{"compound": "trigonal BaGeTeO₆", "space_group": "P312, no. 149", "system": "nitrogen incorporated on the oxygen sublattice", "method": "r2SCAN with HSE06 band edges", "full width at half maximum of the emission band at room temperature for hole capture at charge -1 [eV]": 0.68}
{"compound": "orthorhombic Rh₅Zn₆Ga", "space_group": "Immm, no. 71", "method": "DFT (r2SCAN)", "nearest-neighbour Rh–Zn distance [angstrom]": 2.50, "nearest-neighbour Zn–Ga distance [angstrom]": 2.71}
{"compound": "monoclinic Ta₂Te₃", "space_group": "C2/m, no. 12", "system": "at 300 K", "method": "r2SCAN+rVV10", "frequency ω at which the normalized cumulative κL of 100 nm grains reaches 50% [cm^-1]": 45, "frequency ω at which the normalized cumulative κL of 100 nm grains reaches 90% [cm^-1]": 120}
{"compound": "orthorhombic La₂AuSi", "space_group": "Amm2, no. 38", "method": "HISS+SOC", "atomic volume [Å3/atom]": 27.3}
{"compound": "Mg4ZrAu5", "space_group": "P4/mmm", "method": "DFT (r2SCAN)", "n(Zr 4d) per atom summed over filled states": 3.2, "occupied Zr 4d band center relative to the Fermi level [eV]": -2.34, "n(Au 5d) per atom summed over filled states": 9.8, "occupied Au 5d band center relative to the Fermi level [eV]": -5.09}
{"compound": "orthorhombic KRbNa₂Cd₂Te₄", "space_group": "C222, no. 21", "method": "r2SCAN+D3(BJ)", "hole effective mass (harmonic mean over directions) [m_e]": 0.433, "largest normal-mode wavenumber at the simulation cell's Brillouin-zone center [cm^-1]": 224.2}
{"compound": "triclinic Ca₅V₃O₁₂F (calcium fluorovanadate)", "space_group": "P1̄, no. 2", "system": "at 300 K", "method": "DFT (r2SCAN)", "median phonon MFP for thermal transport [nm]": 1.3, "median speed of heat-carrying phonons [km/s]": 1.9, "median relaxation time of heat-carrying phonons [ps]": 0.79}
{"compound": "tetragonal La₂CoAl₈", "space_group": "P4/mmm, no. 123", "method": "DFT (r2SCAN)", "zz component of the La electric-field-gradient tensor in its principal axis system [×10²¹ V/m²]": 1.80, "ηQ(La)": 0.00, "La quadrupolar coupling constant CQ (absolute value) [MHz]": 8.96, "highest La NQR frequency [MHz]": 1.92, "zz component of the Co electric-field-gradient tensor in its principal axis system [×10²¹ V/m²]": -1.77, "ηQ(Co)": 0.00}
{"compound": "WP3O9", "space_group": "Cc", "method": "r2SCAN+U", "spontaneous polarization [μC/cm²]": 0.0, "upper bound on the polarization switching barrier [meV per atom]": 4.0, "upper bound on the polar well depth [meV per atom]": 4.0, "excess energy of the non-polar reference phase over the polar crystal [meV per atom]": 4.0}
{"compound": "LaMgRh2Si2", "space_group": "P-3m1", "method": "DFT (r2SCAN)", "n(La 5d) per atom summed over filled states": 2.2, "occupied La 5d band center relative to the Fermi level [eV]": -2.18, "n(La 4f) per atom summed over filled states": 0.1, "occupied La 4f band center relative to the Fermi level [eV]": -1.60, "n(Rh 4d) per atom summed over filled states": 8.5, "occupied Rh 4d band center relative to the Fermi level [eV]": -3.04}
{"compound": "tetragonal Cu₂InSnS₄", "space_group": "I4̄2m, no. 121", "method": "DFT (r2SCAN)", "T_lum (film thickness 10 nm) [%]": 71, "hyperbolic spectral bandwidth Δ(ħω) [eV]": 0.17, "average interband dielectric loss factor ε″ over the 800–2500 nm band": 2.7}
{"compound": "orthorhombic BaV₆O₁₁", "space_group": "Cmcm, no. 63", "method": "r2SCAN+U", "remark": "without LO-TO splitting", "maximum zone-center phonon frequency (no LO-TO splitting) [cm^-1]": 719}
{"compound": "cubic Na₂PtH₆", "space_group": "Fm3̄m, no. 225", "system": "magnesium incorporated on the sodium sublattice", "method": "DD-RSH-CAM", "(+/-) transition level above the valence band [eV]": 5.45, "(+/-) transition level below the conduction band [eV]": 0.61}
{"compound": "monoclinic Pb₃O₄ (lead(II,IV) oxide)", "space_group": "P2₁/c, no. 14", "method": "DFT (r2SCAN)", "E_f [eV per atom]": -1.12, "experimental value": "Pb3O4 (tetragonal, P42/mbc): formation enthalpy = -734.7 kJ/mol (298 K)"}
{"compound": "orthorhombic SiSe2", "space_group": "Ibam", "system": "+3% biaxial strain in the (001) plane, other dimensions held", "method": "HSE06@PBE", "calculated smallest direct gap [eV]": 2.972}
{"compound": "orthorhombic Mo₂Co₃Al", "space_group": "Cmmm, no. 65", "method": "DFT (PBEsol)", "E_f [eV per atom]": -0.13}